{"formula": "tetragonal Y4Rh2CuGa", "sg": "P4/mmm, No. 123", "xc": "r2SCAN", "L* value": 67, "CIELAB a*": 5, "CIELAB b*": 0.00, "C* value in CIELAB color space": 5}
{"formula": "monoclinic Sr2TiO(PO4)2", "sg": "Cc, No. 9", "case": "strontium monovacancy (VSr), site 4a at -0.0 0.04 -0.0", "xc": "r²SCAN with HSE06 band edges", "emission FWHM at room temperature for electron capture in charge state -1 [eV]": 0.80}
{"formula": "babingtonite (Ca2Fe2Si5O14(OH))", "xc": "r²SCAN+U shifted to the HSE06 gap", "computed blueshift of the absorption onset from the bandgap [eV]": 0.01, "direct-transition absorption onset at α = 10 × 10⁴ cm⁻¹ [eV]": 4.85, "α_direct at λ = 589 nm [per μm]": 0.00, "ideal solar cell efficiency η (thickness L = 0.5 μm, direct absorption) [%]": 5.7}
{"formula": "tetragonal La3Co2B2N3 (110) surface", "sg": "I4/mmm, No. 139", "case": "terminated by a half-occupied layer of Co over La3B2N3", "xc": "r2SCAN", "work function Φ [eV]": 2.44}